Computed values

Crystal, Symmetry, Theory, Result
CsNi(SCN)3, P21/c, r²SCAN+rVV10, total magnetic moment per formula unit 0.00 μB
MoIr2CuAl4, P4mm, DFT-LDA, magnetic moment per formula unit 0.00 μB